Within r²SCAN+rVV10 with the gap of HSE06, with independent particles, orthorhombic Ba3O2Te (Pmmn, No. 59) is found to have a film's extinction coefficient k at 193 nm of 1.36 and a film's refractive index n at 193 nm of 2.22.